{"formula": "Ti₄ZnAlC₂", "sg": "P-6m2, No. 187", "xc": "DFT-r2SCAN", "energy above the ground-state hull [meV atom⁻¹]": 33, "atomization energy per atom [eV per atom]": 5.58, "DOS at E_F [per eV per atom]": 0.50, "bare linear specific-heat coefficient γ_b [mJ/(mol K²)]": 9.36, "density [g/cm³]": 4.64}
{"formula": "GdV₂Al₂₀", "sg": "Fd-3m, No. 227", "xc": "DFT-r2SCAN", "energy above the ground-state hull [meV atom⁻¹]": 0.0, "atomization energy per atom [eV per atom]": 3.92, "DOS at E_F [per eV per atom]": 0.33, "bare linear specific-heat coefficient γ_b [mJ/(mol K²)]": 18.2, "density [g/cm³]": 3.55}
{"formula": "Ag₂Se", "sg": "Fm-3m, No. 225", "xc": "DFT-r2SCAN", "energy above the ground-state hull [meV atom⁻¹]": 39, "atomization energy per atom [eV per atom]": 2.85, "DOS at E_F [per eV per atom]": 0.019, "bare linear specific-heat coefficient γ_b [mJ/(mol K²)]": 0.12, "density [g/cm³]": 7.50, "experiment": "Ag2Se (P212121): cohesive energy 2.91 eV per atom (heats of formation); Ag2Se (orthorhombic, P212121): density 8.2 g/cm³"}
{"formula": "Pd₆Ga₂As", "sg": "P-62m, No. 189", "xc": "DFT-r2SCAN", "energy above the ground-state hull [meV atom⁻¹]": 7, "atomization energy per atom [eV per atom]": 4.25, "DOS at E_F [per eV per atom]": 0.35, "bare linear specific-heat coefficient γ_b [mJ/(mol K²)]": 7.29, "density [g/cm³]": 10.45}
{"formula": "YRu₂Ga₂C", "sg": "P4/mmm, No. 123", "xc": "DFT-r2SCAN", "energy above the ground-state hull [meV atom⁻¹]": 36, "atomization energy per atom [eV per atom]": 5.46, "DOS at E_F [per eV per atom]": 0.51, "bare linear specific-heat coefficient γ_b [mJ/(mol K²)]": 7.26, "density [g/cm³]": 8.04}
{"formula": "La₂FeCo₂", "sg": "Immm, No. 71", "xc": "DFT-r2SCAN", "energy above the ground-state hull [meV atom⁻¹]": 202, "atomization energy per atom [eV per atom]": 4.32, "DOS at E_F [per eV per atom]": 0.80, "bare linear specific-heat coefficient γ_b [mJ/(mol K²)]": 9.35, "density [g/cm³]": 7.43}
{"formula": "CaLa₂Pt₂", "sg": "P4/mbm, No. 127", "xc": "DFT-r2SCAN", "energy above the ground-state hull [meV atom⁻¹]": 18, "atomization energy per atom [eV per atom]": 5.28, "DOS at E_F [per eV per atom]": 0.77, "bare linear specific-heat coefficient γ_b [mJ/(mol K²)]": 9.15, "density [g/cm³]": 8.85, "formation energy with SOC [eV per atom]": -0.994}
{"formula": "Ba8Rh2Au", "sg": "C2/m", "xc": "r²SCAN+rVV10", "energy above the ground-state hull [meV atom⁻¹]": 30, "atomization energy per atom [eV per atom]": 3.29, "DOS at E_F [per eV per atom]": 0.60, "bare linear specific-heat coefficient γ_b [mJ/(mol K²)]": 15.5, "density [g/cm³]": 4.79, "formation energy with SOC [eV per atom]": -0.256}